Task: estimate the DFT (r2SCAN) result for orthorhombic ZnGeO<sub>3</sub> in Pnma, No. 62.
Answer: mean linear CTE at 300 K 8.2 ×10⁻⁶ K⁻¹, mean coefficient of linear thermal expansion from 300 to 1000 K 9.8 ×10⁻⁶ K⁻¹, α<sub>L</sub> (full QHA, 300 K) 8.5 ×10⁻⁶ K⁻¹, average Gruneisen parameter at 300 K 1.64, thermal pressure coefficient γ<sub>V</sub> at 300 K 5.5 MPa/K and relative volume increase due to zero-point motion 0.83 % of volume

Q: What does r2SCAN50 give for monoclinic Cs<sub>2</sub>Rb<sub>2</sub>TeSe in P2<sub>1</sub>/m, No. 11 (remark: doubtful: it includes the strain energy of another functional's geometry)?
A: The relative energy vs. Imma ordering is 0.509 meV/atom.

Task: estimate the BEEF-vdW result for trigonal In<sub>6</sub>As<sub>5</sub>N in P31m, No. 157 (biaxial ε<sub>∥</sub> = +1%, (10-10) plane).
Answer: strain energy E<sub>s</sub> 1.539 meV/atom and average in-plane normal stress (+ tensile, − compressive) 0.961 GPa

Task: estimate the DFT-PBEsol result for rhombohedral ErTlSe<sub>2</sub> in R-3m, No. 166.
Answer: minimum optical phonon frequency ω<sub>min</sub> at the Γ point (imaginary modes negative) 46.05 cm⁻¹

Q: What does DFT (r2SCAN) give for orthorhombic Pt<sub>3</sub>In<sub>2</sub>Si in Cmcm, No. 63?
A: The reflectivity (450 nm) is 51 %, the reflectivity (550 nm) is 56 %, the reflectivity (633 nm) is 55 % and the reflectivity (650 nm) is 55 %.

Task: estimate the hybrid DFT (HSE06) result for an O-site vacancy in inverse perovskite Sr<sub>3</sub>GeO in Pnma, No. 62 (remark: further charges may be stable).
Answer: donor level (+/0) above E<sub>v</sub> 0.35 eV and donor level (+/0) below E<sub>c</sub> 0.38 eV

Q: What does DFT (r2SCAN) give for orthorhombic BiNbO<sub>4</sub> in Pnna, No. 52?
A: The Pugh's ductility index (B/G) is 2.54, the longitudinal speed of sound is 4.31 km/s, the shear-wave speed c<sub>s</sub> is 2.19 km/s, the average sound speed v<sub>avg</sub> is 2.46 km/s, the Debye temperature (Θ<sub>D</sub>) is 303 K and the minimum lattice thermal conductivity κ<sub>min</sub> is 0.83 W/m·K.

Q: What does MACE-MPA-0 (machine-learned potential) give for orthorhombic CaGe in Cmcm, No. 63 (biaxial ε<sub>∥</sub> = +1.5%, (001) plane)?
A: The minimum optical phonon frequency ω<sub>min</sub> at the Γ point (imaginary modes negative) is 73.88 cm⁻¹.